DFT results

| Compound | Space group | Case | Method | Mean in-plane tensile surface stress [N/m] |
|---|---|---|---|---|
| tetragonal YAgSb2 (yttrium silver antimonide) | P4/nmm | (102) face, AgSb-terminated, with Y beneath | r2SCAN | 0.3 |
| Heusler Co2NbAl | Fm-3m | (100) face, terminated by a half layer of Co, with NbAl beneath | r2SCAN | 2.7 |
| C6H6O4 | P21/m | (10-1) surface, ending in O (out of CO2) over O, H, CO (out of CO2) and C2H | r²SCAN+rVV10 | 0.0 |
| orthorhombic La4Se3S | Cmmm | (110) face, terminated by a half layer of Se, with 2 La beneath | r²SCAN+rVV10 | 0.6 |
| monoclinic CaBiO3 (calcium bismuth oxide) | P21/c | (10-1) face, O-terminated, with O and O beneath | r2SCAN | 0.7 |
| monoclinic Ca-Ag-In compound Ca3Ag2In4 | C2/m | (20-1) face, terminated by a half layer of Ca, with Ag beneath | r2SCAN | 0.3 |
| monoclinic La2Al2Ge3 (lanthanum aluminum germanide) | C2/m | (010) face, La2Al2Ge3-terminated, with La2Al2Ge3 beneath | r2SCAN | 0.8 |
| monoclinic AuAsO4 | C2/c | (021) face, O-terminated, with a half layer of Au and As beneath | r2SCAN | 0.1 |
| TiMn2 Laves phase | - | (0001) face, terminated by a half layer of Mn, with Ti beneath | r2SCAN | -1.1 |